Computed values

r²SCAN+rVV10 gives Ca4O3(OH)2 in No. 164 an average QTAIM charge of Ca of 1.54 e, an average QTAIM charge of O of -1.46 e and an average QTAIM charge of H of 0.57 e.
DFT (r2SCAN) gives Sc2CrRh9 in No. 123 an average QTAIM charge of Sc of 1.60 e, an average QTAIM charge of Cr of 1.05 e and an average QTAIM charge of Rh of -0.47 e.
DFT (r2SCAN) predicts that La2RhPd3Si4 in No. 115 has an average QTAIM charge of La of 1.59 e, an average QTAIM charge of Rh of -0.89 e, an average QTAIM charge of Pd of -1.06 e and an average QTAIM charge of Si of 0.22 e.
DFT (r2SCAN) predicts that CaYCuSe2S in No. 63 has an average QTAIM charge of Ca of 1.54 e, an average QTAIM charge of Y of 1.95 e, an average QTAIM charge of Cu of 0.32 e, an average QTAIM charge of Se of -1.25 e and an average QTAIM charge of S of -1.31 e.
r²SCAN+rVV10 gives Cs5PaS5 in No. 5 an average QTAIM charge of Cs of 0.78 e, an average QTAIM charge of Pa of 2.33 e and an average QTAIM charge of S of -1.25 e.
DFT (r2SCAN) predicts that Ti8MnSi2 in Immm has an average QTAIM charge of Ti of 0.81 e, an average QTAIM charge of Mn of -2.22 e and an average QTAIM charge of Si of -2.14 e.
DFT (r2SCAN) gives Ca3ZnAl in No. 63 an average QTAIM charge of Ca of 1.21 e, an average QTAIM charge of Zn of -1.63 e and an average QTAIM charge of Al of -1.99 e.
DFT (r2SCAN) predicts that Ca2Cu3As4 in No. 72 has an average QTAIM charge of Ca of 1.44 e, an average QTAIM charge of Cu of 0.08 e and an average QTAIM charge of As of -0.78 e.
DFT (r2SCAN) predicts that O-phase Ti2NbAl has an average QTAIM charge of Ti of 0.82 e, an average QTAIM charge of Nb of -0.70 e and an average QTAIM charge of Al of -0.94 e.
r²SCAN+rVV10 predicts that CsCl2 in No. 139 has an average QTAIM charge of Cs of 0.87 e and an average QTAIM charge of Cl of -0.43 e.
DFT (r2SCAN) predicts that Ag3Al5 in Amm2 has an average QTAIM charge of Ag of -0.80 e and an average QTAIM charge of Al of 0.48 e.
r²SCAN+rVV10 predicts that CaLa2MgO in No. 123 has an average QTAIM charge of Ca of 1.18 e, an average QTAIM charge of La of 0.73 e, an average QTAIM charge of Mg of -1.13 e and an average QTAIM charge of O of -1.50 e.
DFT (r2SCAN) gives Sr2GaAlS5 in No. 36 an average QTAIM charge of Sr of 1.54 e, an average QTAIM charge of Ga of 1.31 e, an average QTAIM charge of Al of 2.31 e and an average QTAIM charge of S of -1.34 e.
DFT (r2SCAN) gives Zr2Ni2Pd in P4/mbm an average QTAIM charge of Zr of 1.59 e, an average QTAIM charge of Ni of -1.10 e and an average QTAIM charge of Pd of -0.98 e.
DFT (r2SCAN) predicts that BaLaZn2Si2 in No. 164 has an average QTAIM charge of Ba of 1.23 e, an average QTAIM charge of La of 1.50 e, an average QTAIM charge of Zn of -0.29 e and an average QTAIM charge of Si of -1.08 e.
r²SCAN+rVV10 gives Cs3La2CeS6 in No. 12 an average QTAIM charge of Cs of 0.79 e, an average QTAIM charge of La of 1.93 e, an average QTAIM charge of Ce of 1.89 e and an average QTAIM charge of S of -1.35 e.
DFT (r2SCAN) gives NdMg12 in I4/mmm an average QTAIM charge of Nd of 1.11 e and an average QTAIM charge of Mg of 0.62 e.
DFT (r2SCAN) gives zircon-type TbVO4 an average QTAIM charge of Tb of 2.28 e, an average QTAIM charge of V of 2.27 e and an average QTAIM charge of O of -1.14 e.
r²SCAN+rVV10 gives C9H8BrN3O in No. 2 an average QTAIM charge of C of 0.12 e, an average QTAIM charge of H of 0.08 e, an average QTAIM charge of O of -1.19 e, an average QTAIM charge of N of -0.17 e and an average QTAIM charge of Br of -0.06 e.
DFT (r2SCAN) predicts that BaYSn in P4/nmm has an average QTAIM charge of Ba of 1.15 e, an average QTAIM charge of Y of 1.27 e and an average QTAIM charge of Sn of -2.42 e.
r²SCAN+U+rVV10 gives Rb2MnCl6 in No. 225 an average QTAIM charge of Rb of 0.87 e, an average QTAIM charge of Mn of 1.66 e and an average QTAIM charge of Cl of -0.57 e.
DFT (r2SCAN) gives Hf6FeCo5 in No. 71 an average QTAIM charge of Hf of 1.36 e, an average QTAIM charge of Fe of -1.37 e and an average QTAIM charge of Co of -1.36 e.
DFT (r2SCAN) gives MnRh2Al3 in No. 123 an average QTAIM charge of Mn of -0.67 e, an average QTAIM charge of Rh of -2.20 e and an average QTAIM charge of Al of 1.69 e.
DFT (r2SCAN) gives Pd2AuF8 in C2/m an average QTAIM charge of Pd of 1.57 e, an average QTAIM charge of Au of 1.38 e and an average QTAIM charge of F of -0.56 e.